DFT results

tetragonal CaFeO$_{2}$ in P$\bar{4}$2$_{1}$m, No. 113, at 300 K | r2SCAN+U | frequency below which heat is carried in 100 nm grains (50%) 108 cm-1 | frequency below which heat is carried in 100 nm grains (90%) 287 cm-1
orthorhombic aluminium phosphide in Cmcm, No. 63 | hybrid DFT (HSE06) | calculated band gap 0.0 eV; vs expt.: AlP (phase not stated): band gap = 2.45 eV (approximate)